BaRhCoAs$_{2}$ [I$\bar{4}$m2] / PET-OMat-S (machine-learned potential) / conventional cell volume: 210.1 Å³ / number of atoms in the cell: 10 / volume per atom: 21.01 Å³